Calculated properties

We ran r2SCAN on V4C2As (space group Pnma) and found that its volume of the unit cell is 312.5 Å³ and its number of atoms in the cell is 28.
We ran HSE06 on Hf3ZrCN3 (space group Pm-3m) and found that its unit-cell volume (8 atoms) is 93.87 Å³.